r²SCAN+rVV10 predicts that Li1 Mn2 N2 Na1 [P4mm] has a unit cell volume (6 atoms) of 69.60 Å³. PBEsol predicts that F6 Sr2 Zn1 [I4/mmm] has a unit cell volume of 245.0 Å³ and a number of formula units Z of 2. PET-MAD-S 1.6 (machine-learned potential) predicts that Al3 Ca2 Ir2 [C2/m] has a unit cell volume of 278.7 Å³ and a number of atoms in the cell of 14. r²SCAN+SOC predicts that Al4 Ca1 Ir1 Si2 [P4/mmm] has a unit cell volume (Z = 1) of 143.5 Å³ and a volume per atom of 17.94 Å³. r2SCAN gives Fe1 O9 Ru2 Sr3 [P4/mmm] a unit cell volume (Z = 1) of 181.2 Å³ and a volume per atom of 12.08 Å³. r2SCAN gives Ba1 Co4 P8 Sr1 [P4/mmm] a unit cell volume of 234.6 Å³ and a number of atoms in the cell of 14. MACE-MPA-0 (machine-learned potential) gives Au1 Nb3 [Fm-3m] a unit cell volume (16 atoms) of 289.3 Å³ and a volume per atom of 18.08 Å³. B3PW91 predicts that CaMgO2 (calcium magnesium dioxide) [P4/nmm] has a unit cell volume of 102.2 Å³ and a number of formula units Z of 2.